First-principles data

NaTc3Sb2 in C2/m
functional: r2SCAN meta-GGA
conventional cell volume: 508.6 Å³
number of formula units Z: 4

Ir5Mn3 in Cmmm
functional: r2SCAN meta-GGA
conventional cell volume: 220.3 Å³
number of atoms in the cell: 16
volume per atom: 13.77 Å³

AgGa2AsTe2 in I-4m2
functional: vdW-DF2
conventional cell volume: 389.2 Å³
number of formula units Z: 2
volume per atom: 32.43 Å³

SrCs2Te2 in Ibam
functional: PET-OMAD-S+D3(BJ) (machine-learned potential)
conventional cell volume: 965.7 Å³
number of atoms in the cell: 20
volume per atom: 48.29 Å³